DFT results

Crystal  Space group  Theory  Result
CaMg5Au6  P2/m  r²SCAN  nearest neighbours (Mg–Au) 2.77 Å; nearest neighbours (Ca–Au) 2.95 Å
Sr2CaRhO6  Fm-3m  r²SCAN  nearest neighbours (Rh–O) 1.90 Å; nearest neighbours (Ca–O) 2.20 Å; nearest neighbours (Sr–O) 2.90 Å
K3LiPtO4  C2/c  r²SCAN  nearest neighbours (Li–O) 1.88 Å; nearest neighbours (Pt–O) 1.89 Å; nearest neighbours (K–O) 2.62 Å
Na3Sc2TiTe6  C2/m  r²SCAN+rVV10  nearest neighbours (Ti–Te) 2.86 Å; nearest neighbours (Sc–Te) 2.93 Å; nearest neighbours (Na–Te) 3.16 Å